Calculations on Cs2AgInCl6 double perovskite with G0W0 with the Bethe-Salpeter equation (from r2SCAN) yield a calculated electron–hole binding energy counted in the optical gap E_opt of 0.31 eV.
With the Wannier-Mott model (on r2SCAN's masses and permittivity), we obtain for Rb2AgInBr6 (space group #87) a calculated electron–hole binding energy counted in the optical gap E_opt of 0.20 eV.